{"compound": "trigonal BaGeTeO6", "space_group": "P312, no. 149", "system": "F(O)", "method": "r2SCAN with HSE06 band edges", "remark": "further charges may be stable", "0–0 transition energy for hole capture starting from charge state -1 [eV]": 3.71, "lattice relaxation energy for hole capture by the -1 charge state [eV]": 1.40, "average phonon energy for hole capture in charge state -1 [meV]": 52, "Huang–Rhys factor (lower bound) for hole capture in the -1 charge state": 27.1, "classical NMP hole-capture barrier (initial charge state -1) [eV]": 0.95, "luminescence peak if a centre of charge -1 captures a hole radiatively [eV]": 2.31}
{"compound": "monoclinic AlV3O9 (aluminum vanadium oxide)", "space_group": "C2/c, no. 15", "system": "Al(V), 4e (0, 0.49, 0.25)", "method": "r2SCAN with HSE06 band edges", "remark": "further charges may be stable", "ZPL energy for electron capture by the +1 charge state [eV]": 2.50, "dFC (electron capture, initial charge state +1) [eV]": 1.20, "mean phonon energy ħω for electron capture at q = +1 [meV]": 82, "lower bound to the Huang-Rhys S factor for electron capture at a centre in charge state +1": 14.6, "classical nonradiative multiphonon (NMP) barrier for electron capture in charge state +1 [eV]": 0.35, "PL band maximum ħω_max for radiative capture of a CBM electron in charge state +1 [eV]": 1.30}
{"compound": "Ag2Mo2O7", "space_group": "P-1", "system": "Cl on O's site, site 2i at 0.17 0.05 0.67", "method": "r2SCAN with HSE06 band edges", "0–0 transition energy for hole capture starting from charge state 0 [eV]": 2.19, "lattice relaxation energy for hole capture by the 0 charge state [eV]": 0.68, "average phonon energy for hole capture in charge state 0 [meV]": 63, "Huang–Rhys factor (lower bound) for hole capture in the 0 charge state": 10.9, "classical NMP hole-capture barrier (initial charge state 0) [eV]": 0.84, "luminescence peak if a centre of charge 0 captures a hole radiatively [eV]": 1.51}
{"compound": "monoclinic Y4Ga2O9 (yttrium gallium oxide)", "space_group": "P2_1/c, no. 14", "system": "Y(Ga), 4e (0.09, 0.67, 0.39)", "method": "r2SCAN with HSE06 band edges", "0–0 transition energy for hole capture starting from charge state -2 [eV]": 3.98, "lattice relaxation energy for hole capture by the -2 charge state [eV]": 1.50, "average phonon energy for hole capture in charge state -2 [meV]": 48, "Huang–Rhys factor (lower bound) for hole capture in the -2 charge state": 31.1, "classical NMP hole-capture barrier (initial charge state -2) [eV]": 1.02, "luminescence peak if a centre of charge -2 captures a hole radiatively [eV]": 2.48}
{"compound": "tetragonal Li8N2Se", "space_group": "I4_1md, no. 109", "system": "Si(N)", "method": "r2SCAN with HSE06 band edges", "remark": "further charges may be stable", "0–0 transition energy for hole capture starting from charge state -1 [eV]": 2.25, "lattice relaxation energy for hole capture by the -1 charge state [eV]": 0.63, "average phonon energy for hole capture in charge state -1 [meV]": 68, "Huang–Rhys factor (lower bound) for hole capture in the -1 charge state": 9.2, "classical NMP hole-capture barrier (initial charge state -1) [eV]": 1.06, "luminescence peak if a centre of charge -1 captures a hole radiatively [eV]": 1.63}
{"compound": "orthorhombic AlF3 (aluminum fluoride)", "space_group": "Cmcm, no. 63", "system": "S(F), 16h position, fractional coordinates 0.18, 0.11, 0.53", "method": "r2SCAN with HSE06 band edges", "remark": "further charges may be stable", "0–0 transition energy for hole capture starting from charge state -1 [eV]": 6.47, "lattice relaxation energy for hole capture by the -1 charge state [eV]": 1.37, "average phonon energy for hole capture in charge state -1 [meV]": 72, "Huang–Rhys factor (lower bound) for hole capture in the -1 charge state": 19.2, "classical NMP hole-capture barrier (initial charge state -1) [eV]": 4.73, "luminescence peak if a centre of charge -1 captures a hole radiatively [eV]": 5.09}
{"compound": "BiCuW2O8", "space_group": "P-1", "system": "interstitial O", "method": "r2SCAN with HSE06 band edges", "remark": "further charges may be stable", "ZPL energy for electron capture by the -1 charge state [eV]": 1.73, "dFC (electron capture, initial charge state -1) [eV]": 0.45, "mean phonon energy ħω for electron capture at q = -1 [meV]": 54, "lower bound to the Huang-Rhys S factor for electron capture at a centre in charge state -1": 8.3, "classical nonradiative multiphonon (NMP) barrier for electron capture in charge state -1 [eV]": 0.91, "PL band maximum ħω_max for radiative capture of a CBM electron in charge state -1 [eV]": 1.28}
{"compound": "HP2-SiS2", "space_group": "P21/c", "system": "S vacancy, site 4e at 0.41 0.14 0.58", "method": "r2SCAN with HSE06 band edges", "0–0 transition energy for hole capture starting from charge state -1 [eV]": 3.41, "lattice relaxation energy for hole capture by the -1 charge state [eV]": 0.78, "average phonon energy for hole capture in charge state -1 [meV]": 36, "Huang–Rhys factor (lower bound) for hole capture in the -1 charge state": 21.6, "classical NMP hole-capture barrier (initial charge state -1) [eV]": 2.22, "luminescence peak if a centre of charge -1 captures a hole radiatively [eV]": 2.63}
{"compound": "N-Nb2O5", "space_group": "C2/m, no. 12", "system": "V(O), on the 4i (0.3, 0, 0.78) site", "method": "r2SCAN with HSE06 band edges", "remark": "further charges may be stable; By its imaginary polar vibration the perfect crystal would distort at 0 K, and these numbers are for the undistorted form", "0–0 transition energy for hole capture starting from charge state +1 [eV]": 2.30, "lattice relaxation energy for hole capture by the +1 charge state [eV]": 0.95, "average phonon energy for hole capture in charge state +1 [meV]": 80, "Huang–Rhys factor (lower bound) for hole capture in the +1 charge state": 11.8, "luminescence peak if a centre of charge +1 captures a hole radiatively [eV]": 1.35}
{"compound": "Ca2PdO4", "space_group": "Pbam", "system": "Pd vacancy", "method": "r2SCAN with HSE06 band edges", "remark": "further charges may be stable", "0–0 transition energy for hole capture starting from charge state -2 [eV]": 1.65, "lattice relaxation energy for hole capture by the -2 charge state [eV]": 0.34, "average phonon energy for hole capture in charge state -2 [meV]": 38, "Huang–Rhys factor (lower bound) for hole capture in the -2 charge state": 8.9, "classical NMP hole-capture barrier (initial charge state -2) [eV]": 1.27, "luminescence peak if a centre of charge -2 captures a hole radiatively [eV]": 1.31}
{"compound": "tetragonal double perovskite Ba2YTaO6", "system": "K(Ba)", "method": "r2SCAN with HSE06 band edges", "ZPL energy for electron capture by the 0 charge state [eV]": 4.36, "dFC (electron capture, initial charge state 0) [eV]": 1.29, "mean phonon energy ħω for electron capture at q = 0 [meV]": 51, "lower bound to the Huang-Rhys S factor for electron capture at a centre in charge state 0": 25.1, "classical nonradiative multiphonon (NMP) barrier for electron capture in charge state 0 [eV]": 1.82, "PL band maximum ħω_max for radiative capture of a CBM electron in charge state 0 [eV]": 3.06}
{"compound": "rhombohedral BaTiO3", "system": "F(O)", "method": "hybrid DFT (HSE06)", "remark": "further charges may be stable", "0–0 transition energy for hole capture starting from charge state 0 [eV]": 3.47, "lattice relaxation energy for hole capture by the 0 charge state [eV]": 1.12, "average phonon energy for hole capture in charge state 0 [meV]": 76, "Huang–Rhys factor (lower bound) for hole capture in the 0 charge state": 14.7, "classical NMP hole-capture barrier (initial charge state 0) [eV]": 1.23, "luminescence peak if a centre of charge 0 captures a hole radiatively [eV]": 2.35}